DFT results

r²SCAN+U+rVV10 run on CdMnCl6 (space group R-3m) finished: electric field gradient Vzz at Cd = -5.34 ×10²¹ V/m², cadmium electric field gradient (EFG) asymmetry parameter = 0.00, electric field gradient Vzz at Mn = 0.50 ×10²¹ V/m², manganese electric field gradient (EFG) asymmetry parameter = 0.00, size of the Mn NMR quadrupolar coupling CQ = 4.01 MHz, position of the highest-frequency peak in the manganese NQR spectrum = 1.20 MHz
r2SCAN meta-GGA run on tetragonal Ti5MnGa2 (space group I4/mmm, No. 139) finished: E_f = -0.28 eV atom⁻¹
r2SCAN meta-GGA run on monoclinic BaMn3O6(010) (space group C2/m, No. 12), terminated by BaMn3O6 over BaMn3O6 finished: γ_surf = 0.66 J m-2
r2SCAN meta-GGA run on hexagonal YPt3Ga2 (space group P6/mmm, No. 191) finished: plasma frequency = 5.96 eV, RMS Fermi velocity = 9.04 ×10⁵ m/s, ρ0 × λ = 13.1 ×10⁻¹⁶ Ω m², ωp,min = 3.75 eV, ħω_p (max) = 8.85 eV, resistivity–mean free path product along the best axis = 6.47 ×10⁻¹⁶ Ω m²
r²SCAN+rVV10 run on tetragonal BaGeAs2 (space group I-42d, No. 122) finished: nearest-neighbour bond length d(Ge–As) = 2.43 Å, nearest-neighbour bond length d(Ba–As) = 3.31 Å
r²SCAN shifted to the HSE06 gap run on tetragonal Na2Mg2BiP (space group P4mm, No. 99) finished: n(E ⊥ c) at 589 nm = 3.55, refractive index along the c axis at 589 nm = 3.27
r2SCAN meta-GGA run on orthorhombic Ba3Ca2Ge3(023) (space group Cmcm, No. 63) finished: work function φ = 2.24 eV
r2SCAN meta-GGA run on η-Ti4Ni2O finished: electric field gradient Vzz at Ni = -1.34 ×10²¹ V/m², nickel electric field gradient (EFG) asymmetry parameter = 0.00, size of the Ni NMR quadrupolar coupling CQ = 5.26 MHz, position of the highest-frequency peak in the nickel NQR spectrum = 2.63 MHz, electric field gradient Vzz at O = 0.32 ×10²¹ V/m², oxygen electric field gradient (EFG) asymmetry parameter = 0.00
r2SCAN meta-GGA run on trigonal Mn5HgS2Te4 (space group P3m1, No. 156) (remark: not the ground state) finished: atomic volume = 29.2 A^3/atom
r²SCAN+rVV10 run on hexagonal Ba2Ga3Ge(11-24) (space group P-6m2, No. 187) finished: work function φ = 3.13 eV
r2SCAN meta-GGA run on hexagonal ZrAuZn4 (space group P6/mmm, No. 191) finished: mean Bader basin volume V_Bader of Zr = 14.8 Å^3, mean Bader basin volume V_Bader of Au = 22.0 Å^3, mean Bader basin volume V_Bader of Zn = 14.8 Å^3
r2SCAN meta-GGA run on orthorhombic Lu5Y3O12 (space group I2_12_12_1, No. 24) finished: shear modulus = 71.4 GPa, Young's modulus E = 186 GPa, negative ratio of transverse to axial strain = 0.30, crystallographic density Dx = 7.76 g/cm^3, inverse volume compressibility = 158 GPa, universal anisotropy index A^U = 0.10
optPBE-vdW run on trigonal V3S5Se (space group P3m1, No. 156) finished: density of states within about 0.2 eV of the Fermi energy = 0.456 states/eV per atom, spin polarization P close to the Fermi level = -58.77 %, maximum site-projected spin moment = 0.848 Bohr magnetons
r²SCAN+rVV10 run on orthorhombic CsMnZrS3 (space group Cmcm, No. 63) finished: nearest-neighbour bond length d(Mn–S) = 2.32 Å, nearest-neighbour bond length d(Zr–S) = 2.62 Å, nearest-neighbour bond length d(Cs–S) = 3.45 Å
r²SCAN+rVV10 run on trigonal MgSnTe2 (space group P3m1, No. 156) finished: ratio of bulk to shear moduli (K/G) = 2.72, P-wave velocity VP = 3.30 km s⁻¹, shear sound velocity = 1.64 km s⁻¹, average sound velocity = 1.84 km s⁻¹, Debye temperature (ΘD) = 169 K, minimum phonon thermal conductivity = 0.35 W/m-K
r2SCAN meta-GGA run on lacroixite (NaAl(PO4)F) finished: E_above_hull = 0.0 meV atom⁻¹, E_coh = 5.48 eV atom⁻¹, crystallographic density Dx = 3.32 g/cm^3 [expt.: density = 3.29 g/cm³ (lacroixite, monoclinic)]